At the r2SCAN+rVV10 level, Rb3BiSe3 in No. 198 shows a distance to the next valence band of 0.00 eV. According to r2SCAN+rVV10, RbMg(NH)(NH2) in Pnma has a distance to the next valence band of 0.00 eV. At the r2SCAN level, Ag2Zn(CO3)2 in R-3 shows a distance to the next valence band of 0.04 eV. At the r2SCAN+rVV10 level, ordered Na0.5Li0.5GaSe2 in No. 82 shows a distance to the next valence band of 0.24 eV.